tetragonal SrSnO3 (I4/mcm) was studied in r2SCAN, where its cell volume (20 atoms) equals 266.3 Å³ and its volume per atom equals 13.32 Å³.
Within r2SCAN, monoclinic neodymium nickel boride (Nd2Ni5B4) (C2/m) is found to have a cell volume (22 atoms) of 271.0 Å³.
Within HSE06, monoclinic lanthanum thallium sulfide (LaTl5S4) (C2/m) is found to have a cell volume of 643.8 Å³, a number of formula units Z of 2 and a volume per atom of 32.19 Å³.
cubic praseodymium nickel titanium oxide (Pr2NiTiO6) (Fm-3m) was studied in PBEsol, where its cell volume equals 447.4 Å³ and its number of atoms in the cell equals 40.
Within r2SCAN+rVV10, monoclinic thallium silver gold telluride (TlAg2AuTe2) (C2/m) is found to have a cell volume (Z = 4) of 618.0 Å³ and a volume per atom of 25.75 Å³.
Within r2SCAN+rVV10, tetragonal PbSiN2 (I-42d) is found to have a cell volume of 215.3 Å³ and a number of atoms in the cell of 16.
Within PBEsol, LiScAuIn (F-43m) is found to have a cell volume of 280.7 Å³, a number of atoms in the cell of 16 and a volume per atom of 17.54 Å³.
cubic Ti-Mo-Cu compound TiMoCu (F-43m) was studied in EAM (force field), where its cell volume equals 231.2 Å³, its number of formula units Z equals 4 and its volume per atom equals 19.27 Å³.
Within r2SCAN+U+rVV10, monoclinic Ga(OH)3 (Cc) is found to have a cell volume of 198.0 Å³ and a number of formula units Z of 4.
monoclinic potassium tungsten oxide (K2WO4) (C2/m) was studied in PET-OMATPES (a learned potential that was trained on r2SCAN), at its own relaxed structure and not DFT's, where its cell volume equals 511.6 Å³ and its number of formula units Z equals 4.
Within r2SCAN, rhombohedral Na2GeB3 (R-3m) is found to have a cell volume (hexagonal axes) of 541.8 Å³ and a number of formula units Z of 6.
Within r2SCAN, Mn4Co3Ni (Im-3m) is found to have a cell volume (16 atoms) of 187.5 Å³.
monoclinic Ga2SbAs (Cm) was studied in HSE06, where its cell volume equals 413.7 Å³ and its number of formula units Z equals 4.
Within r2SCAN, tetragonal calcium zinc germanide (CaZn3Ge) (I4mm) (remark: doubtful: it relaxed to a cell whose proportions differ from the given one's by over 8%) is found to have a cell volume of 184.6 Å³ and a number of atoms in the cell of 10.
CuBiSbCl (P3m1) was studied in LDA, where its cell volume equals 113.8 Å³, its number of formula units Z equals 1 and its volume per atom equals 28.45 Å³.
hexagonal tungsten molybdenum telluride (WMoTe4) (P-6m2) was studied in rev-vdW-DF2, where its cell volume (6 atoms) equals 152.4 Å³.
Within PBE, cubic lutetium nickel phosphide (LuNiP) (F-43m) is found to have a cell volume of 202.6 Å³ and a number of formula units Z of 4.
orthorhombic Sr-Cd-Bi compound Sr2CdBi2 (Cmc21) was studied in optB88-vdW, where its cell volume equals 722.6 Å³ and its number of formula units Z equals 4.
Within r2SCAN+rVV10, tetragonal barium aluminum selenide (BaAl2Se4) (I422) is found to have a cell volume of 398.9 Å³ and a number of formula units Z of 2.
orthorhombic OsOBr2 (Immm) was studied in optB86b-vdW, where its cell volume equals 167.2 Å³, its number of formula units Z equals 2 and its volume per atom equals 20.90 Å³.
Within MACE-MPA-0+D3(BJ) (machine-learned potential), orthorhombic Ge2SnSiO8 (Pmmm) is found to have a cell volume (12 atoms) of 118.1 Å³.
cubic gold bromide (AuBr) (Fm-3m) was studied in LDA, where its cell volume equals 172.2 Å³ and its number of formula units Z equals 4.
Within r2SCAN, cubic zirconium tungsten nitride (Zr2WN4) (Fd-3m) is found to have a cell volume (Z = 8) of 715.1 Å³.
Within PBEsol, monoclinic indium aluminum arsenide (In4AlAs5) (Cm) is found to have a cell volume (20 atoms) of 541.0 Å³.